DFT results

tetragonal MgBeGe₂As₄ (space group No. 82) by MACE-MPA-0 (machine-learned potential) -> volume 22.9 Å3/atom
CaH2S2 (space group P-3m1) by rVV10 -> volume 19.1 Å3/atom
triclinic Li₂VWO₆ (space group No. 1) by r2SCAN+U -> volume 9.9 Å3/atom
AuIn2Sn2Sb (space group R-3m) by r2SCAN meta-GGA -> volume 25.7 Å3/atom
hexagonal MoNi₅ (space group No. 189) by OFR2 -> volume 11.1 Å3/atom
rhombohedral La₂MgSiO₆ (space group No. 148) by r2SCAN meta-GGA -> volume 11.1 Å3/atom
hexagonal RaCeN₂ (space group No. 194) by r2SCAN meta-GGA -> volume 19.3 Å3/atom
BaSrPCl (space group R3m) by GGA-PBEsol -> volume 31.4 Å3/atom